{"formula": "Au₂InLu", "sg": "Fm3̄m", "xc": "DFT (PBEsol)", "unit cell volume [Å³]": 315.7, "number of formula units Z": 4}
{"formula": "Cs₂CuInO₂", "sg": "C2/m", "xc": "DFT (PBE)", "conventional cell volume (12 atoms) [Å³]": 396.2}
{"formula": "BiKO₃", "sg": "R3̄", "xc": "r2SCAN meta-GGA", "unit-cell volume (hexagonal axes) [Å³]": 513.0, "number of atoms in the cell": 30}
{"formula": "HfSe₂Si₆TiZr₂", "sg": "P4mm", "xc": "r2SCAN meta-GGA", "conventional cell volume [Å³]": 209.5, "number of formula units Z": 1}
{"formula": "C15 Co₂Nb", "xc": "BLYP", "cell volume [Å³]": 316.6, "number of atoms in the cell": 24, "volume per atom [Å³]": 13.19}
{"formula": "CsS₂Sm", "sg": "P6₃/mmc", "xc": "r2SCAN+rVV10", "unit cell volume (Z = 2) [Å³]": 238.9, "volume per atom [Å³]": 29.86}
{"formula": "ZrTiGe", "sg": "R3m", "xc": "DFT (PBEsol)", "unit cell volume (hexagonal axes) [Å³]": 176.6, "number of formula units Z": 3}
{"formula": "MoNb", "sg": "Cmmm", "xc": "DFT (PBE)", "unit-cell volume [Å³]": 202.5, "number of formula units Z": 6}
{"formula": "Sc2S2O6ClF", "sg": "Pm", "xc": "DFT (PBEsol)", "conventional cell volume (Z = 1) [Å³]": 191.8, "volume per atom [Å³]": 15.98}
{"formula": "Hf2Ti2NbN5", "sg": "I4mm", "xc": "PET-OMat-S (machine-learned potential)", "conventional cell volume (Z = 2) [Å³]": 217.0, "volume per atom [Å³]": 10.85}
{"formula": "CeLi₄S₈Sc₃", "sg": "R3̄m", "xc": "r2SCAN meta-GGA", "unit cell volume (hexagonal axes, 48 atoms) [Å³]": 915.8, "volume per atom [Å³]": 19.08}
{"formula": "BaCuIn3", "sg": "Pm-3m", "xc": "SOGGA", "volume of the unit cell [Å³]": 132.8, "number of formula units Z": 1, "volume per atom [Å³]": 26.56}
{"formula": "AsBa₄Te₃", "sg": "Pm3̄m", "xc": "WC", "unit-cell volume [Å³]": 324.8, "number of formula units Z": 1}
{"formula": "AuInNiPd", "sg": "Pmmm", "xc": "r2SCAN meta-GGA", "unit-cell volume (4 atoms) [Å³]": 62.23, "volume per atom [Å³]": 15.56}
{"formula": "Hg3SSe2", "sg": "P3m1", "xc": "r2SCAN meta-GGA", "unit cell volume [Å³]": 170.9, "number of atoms in the cell": 6, "volume per atom [Å³]": 28.49}
{"formula": "PdTlPbBi", "sg": "Cmc21", "xc": "r2SCAN+rVV10", "unit cell volume [Å³]": 812.2, "number of formula units Z": 8, "volume per atom [Å³]": 25.38}
{"formula": "Ge₆TaZr₂", "sg": "C222", "xc": "DFT (PBEsol)", "cell volume V [Å³]": 305.1, "number of atoms in the cell": 18}
{"formula": "Cl₅FSnTl₂", "sg": "I4mm", "xc": "r2SCAN+rVV10", "conventional cell volume (18 atoms) [Å³]": 463.0}
{"formula": "Al₄Ni₁₅Pd", "sg": "P4/mmm", "xc": "r2SCAN meta-GGA", "unit-cell volume [Å³]": 222.4, "number of atoms in the cell": 20}
{"formula": "CdMgTe₃Zn", "sg": "Cm", "xc": "DFT (PBEsol)", "unit-cell volume (Z = 2) [Å³]": 380.6}
{"formula": "defect chalcopyrite Ga₂S₄Zn", "xc": "HSE06+D3", "unit cell volume (14 atoms) [Å³]": 282.5}
{"formula": "Hg₂S₃TeZn₂", "sg": "P3m1", "xc": "HSE06 hybrid DFT", "cell volume [Å³]": 199.8, "number of formula units Z": 1, "volume per atom [Å³]": 24.98}
{"formula": "CoCr₈", "sg": "I4/mmm", "xc": "DFT (PBEsol)", "conventional cell volume [Å³]": 199.9, "number of formula units Z": 2, "volume per atom [Å³]": 11.11}
{"formula": "AsLi₂S₄Tl", "sg": "I4̄2m", "xc": "DFT-LDA", "unit cell volume [Å³]": 332.5, "number of formula units Z": 2, "volume per atom [Å³]": 20.78}